Computed values

lanthanum(III) sulfide (P2$_1$/m) by DFT-r2SCAN → magnetic moment 0.00 μB per formula unit
AlMgLuCaLi$_2$N$_4$ (Pc) by DFT-r2SCAN → net magnetic moment 0.00 μB/formula unit
SrBeSi2 (Cmcm) by vdW-DF-cx → total magnetic moment per formula unit 0.00 Bohr magnetons
VHfN$_2$ (P6$_3$/mmc) by DFT-r2SCAN (remark: the magnetic order is undecided) → net moment per formula unit 0.00 μB
ZrY$_2$Si$_2$ (P4/mbm) by DFT-r2SCAN → magnetic moment 0.00 μB/formula unit
LiTa(BO3)2 (R-3) by DFT-r2SCAN → magnetic moment per formula unit 0.00 μB
Co2TaTe2 (Pnma) by r2SCAN+rVV10 → total spin moment per formula unit 0.00 μB
TcReMn$_2$O$_6$ (R3) by DFT-r2SCAN → total spin moment per formula unit 0.00 μB